First-principles data

With r2SCAN+rVV10 with HSE06 band edges, we obtain for Ru(0001) (P63/mmc) on top of HfO2(101) (P42/nmc) (remark: this method failed a lab check: a barrier's change between two metals on one substrate) a φBn of 2.51 eV and a φBp of 3.79 eV.